Task: estimate the r2SCAN+rVV10 result for kesterite copper zinc tin sulfide.
Answer: frequency increase Δω of the highest Raman mode on a linear contraction of 1% 14.7 cm⁻¹

Task: estimate the DFT-PBEsol result for Ti2MoGe2 in P4/mbm.
Answer: frequency increase Δω of the highest Raman mode on a linear contraction of 1% 18.2 cm⁻¹